monoclinic Pd$_5$Ge in C2/m was studied in BEEF-vdW, where its cell volume V equals 188.4 Å³ and its number of atoms in the cell equals 12.
triclinic AuBiBr$_6$ in P$\bar{1}$ was studied in r2SCAN+rVV10, where its cell volume V equals 496.0 Å³ and its number of atoms in the cell equals 16.
Within CHGNet 0.3.0 (machine-learned potential), orthorhombic GaAlPAs in Pmc2$_1$ is found to have a cell volume V of 176.8 Å³, a number of atoms in the cell of 8 and a volume per atom of 22.10 Å³.
GaP was studied in PBEsol, where its cell volume V equals 164.9 Å³ and its number of atoms in the cell equals 8.
cubic GaTa$_6$Si in Pm$\bar{3}$ was studied in r2SCAN, where its cell volume V equals 135.0 Å³ and its number of atoms in the cell equals 8.
Within optB86b-vdW, CuAl2-type NiZr$_2$ is found to have a cell volume V (Z = 4) of 215.5 Å³ and a volume per atom of 17.96 Å³.
Within MACE-MPA-0 (machine-learned potential), trigonal Ga$_2$PAs in P3m1 is found to have a cell volume V of 89.19 Å³, a number of formula units Z of 1 and a volume per atom of 22.30 Å³.
Within CHGNet 0.3.0 (machine-learned potential), orthorhombic Cd$_3$SeTe$_2$ in Immm (remark: doubtful: it relaxed to a cell whose proportions differ from the given one's by over 8%) is found to have a cell volume V (Z = 2) of 345.4 Å³ and a volume per atom of 28.78 Å³.
VCl5 in C2/m was studied in r2SCAN+D4, where its cell volume V (24 atoms) equals 584.6 Å³ and its volume per atom equals 24.36 Å³.
Within r2SCAN, PrReOsB2 in F222 is found to have a cell volume V of 615.6 Å³ and a number of atoms in the cell of 40.
monoclinic AuFeCs$_3$O$_4$ in C2/c was studied in r2SCAN, where its cell volume V equals 800.3 Å³ and its number of formula units Z equals 4.
triclinic CuAu$_2$ in P$\bar{1}$ was studied in HSE06, where its cell volume V equals 47.21 Å³ and its number of formula units Z equals 1.
tetragonal Mo$_5$VTiTa in I4mm was studied in PBEsol, where its cell volume V equals 243.3 Å³, its number of formula units Z equals 2 and its volume per atom equals 15.21 Å³.
Within r2SCAN, Mg3MoN4 in C2/m is found to have a cell volume V (16 atoms) of 159.8 Å³.
tetragonal Fe$_2$CeSi$_2$ in I4/mmm was studied in SevenNet-l3i5 (machine-learned potential), where its cell volume V equals 153.2 Å³, its number of atoms in the cell equals 10 and its volume per atom equals 15.32 Å³.
D022 Pd$_3$Ta was studied in B3LYP, where its cell volume V (Z = 2) equals 126.4 Å³.
Within r2SCAN, TbNi2Sn2 in P4/nmm is found to have a cell volume V of 190.9 Å³ and a number of atoms in the cell of 10.
Within r2SCAN+rVV10, trigonal ZrCoSe$_2$I$_2$ in P$\bar{3}$m1 is found to have a cell volume V of 166.7 Å³ and a number of formula units Z of 1.
KNa2VO4 in I-42m was studied in vdW-DF3-opt2, where its cell volume V equals 240.6 Å³ and its number of atoms in the cell equals 16.
orthorhombic CdNaP in Pnma was studied in optB86b-vdW, where its cell volume V equals 250.2 Å³ and its number of atoms in the cell equals 12.
CsCl-type AuTm in Pm$\bar{3}$m was studied in BEEF-vdW, where its cell volume V (Z = 1) equals 45.56 Å³.
monoclinic Be$_2$LiNaF$_6$ in C2/c was studied in PBE, where its cell volume V equals 421.6 Å³, its number of formula units Z equals 4 and its volume per atom equals 10.54 Å³.
Within LDA, orthorhombic Al$_4$Ga$_2$N$_3$As$_3$ in Pmm2 is found to have a cell volume V (Z = 1) of 183.8 Å³.
HfTiN2 in P-6m2 was studied in PET-MAD-S 1.6 (machine-learned potential), where its cell volume V equals 42.06 Å³ and its number of formula units Z equals 1.
Within r2SCAN+rVV10, YZn3GaBi4 in P-3 is found to have a cell volume V of 1860 Å³ and a number of formula units Z of 8.
Na2InAlTe4 in Pc was studied in r2SCAN+rVV10, where its cell volume V equals 568.0 Å³, its number of atoms in the cell equals 16 and its volume per atom equals 35.50 Å³.
Within PBEsol, stannite CdCu$_2$GeS$_4$ is found to have a cell volume V of 309.5 Å³ and a number of formula units Z of 2.
orthorhombic AlIn$_3$P$_2$N$_2$ in Amm2 was studied in PBE, where its cell volume V equals 307.9 Å³ and its number of formula units Z equals 2.
rhombohedral NF$_7$C in R3m was studied in rev-vdW-DF2, where its cell volume V (hexagonal axes, Z = 3) equals 423.4 Å³.
tetragonal AlGa$_2$As$_3$ in I$\bar{4}$m2 was studied in PBEsol, where its cell volume V (Z = 2) equals 273.5 Å³ and its volume per atom equals 22.79 Å³.
Within PET-MAD-S 1.6 (machine-learned potential), orthorhombic Zr$_2$GeSiO$_8$ in Cmm2 is found to have a cell volume V of 253.9 Å³ and a number of formula units Z of 2.
tetragonal Os$_2$PaSi$_2$ in I4/mmm was studied in r2SCAN, where its cell volume V (Z = 2) equals 166.0 Å³.